DFT results

We ran r²SCAN on InGaTeS5 (P1) and found that its cell volume is 223.1 Å³ and its number of atoms in the cell is 8.
We ran PBE+D4 on hexagonal Ga2SeS (#187) and found that its cell volume is 181.2 Å³ and its number of atoms in the cell is 8.
When rhombohedral Sc3Ti2N4 (#166) is calculated with N12, the cell volume (hexagonal axes, Z = 3) is 308.9 Å³.
We ran r²SCAN on Pd8SbSe2 (C2/m) and found that its cell volume is 359.5 Å³, its number of formula units Z is 2 and its volume per atom is 16.34 Å³.
We ran r2SCAN+D3(BJ)-ATM on monoclinic TaSn2SSe5 (#8) and found that its cell volume (18 atoms) is 459.0 Å³.
We ran GGA-PBEsol on orthorhombic bismuth tungstate (Bi2WO6) (#29) and found that its cell volume is 493.2 Å³, its number of formula units Z is 4 and its volume per atom is 13.70 Å³.
When tetragonal FeCo3 (#123) is calculated with MACE-MPA-0 (machine-learned potential) (remark: doubtful: it relaxed to a cell whose proportions differ from the given one's by over 8%), the cell volume (4 atoms) is 45.49 Å³.
We ran r²SCAN on tetragonal Fe2Co5Ni5 (#123) and found that its cell volume (Z = 1) is 129.8 Å³.
We ran r²SCAN on rutile NbO2 (P42/mnm) and found that its cell volume (6 atoms) is 70.62 Å³.
We ran PBE+D3(BJ) on monoclinic WMo2Re2S10 (#8) and found that its cell volume is 520.1 Å³ and its number of formula units Z is 2.
When cubic CdAl (#227) is calculated with GGA-PBEsol, the cell volume is 315.7 Å³ and the number of formula units Z is 8.
We ran r²SCAN on Au3Be4 (I4/mmm) and found that its cell volume (14 atoms) is 171.4 Å³ and its volume per atom is 12.24 Å³.
We ran HSE06 on In3SbTe2 (Immm) and found that its cell volume is 349.4 Å³ and its number of formula units Z is 2.
When Lu3Ru3SiAs2 (P-62m) is calculated with r²SCAN, the cell volume (9 atoms) is 153.0 Å³.
When tetragonal MgIr2O6 (#113) is calculated with GGA-PBEsol, the cell volume (18 atoms) is 192.4 Å³ and the volume per atom is 10.69 Å³.
When rhombohedral HgMgSe2 (#160) is calculated with LDA, the cell volume (hexagonal axes, 12 atoms) is 319.1 Å³.
We ran SevenNet-0 (machine-learned potential) on monoclinic Ta4Pt4Si3Ge (#6) and found that its cell volume is 187.7 Å³ and its number of atoms in the cell is 12.
We ran PET-MAD-S 1.6 (machine-learned potential) on monoclinic TaTiNbMo3 (#11) and found that its cell volume is 199.7 Å³, its number of atoms in the cell is 12 and its volume per atom is 16.64 Å³.
We ran r2SCAN+rVV10 on Rb2SrPb2Se4 (C2/m) and found that its cell volume is 608.4 Å³ and its number of atoms in the cell is 18.
We ran r²SCAN on rhombohedral SrCa2SiO5 (#160) and found that its cell volume (hexagonal axes, Z = 9) is 1164 Å³ and its volume per atom is 14.37 Å³.
When rhombohedral ZnIn4As4S (#160) is calculated with r²SCAN, the cell volume (hexagonal axes, Z = 3) is 807.2 Å³.
We ran r²SCAN on trigonal RbGaPH (#156) and found that its cell volume (4 atoms) is 85.32 Å³.
We ran r²SCAN on monoclinic AcP2O6Cl (#15) and found that its cell volume is 592.4 Å³ and its number of atoms in the cell is 40.
When CsCl-type IrAl is calculated with r²SCAN, the cell volume is 26.80 Å³ and the number of atoms in the cell is 2.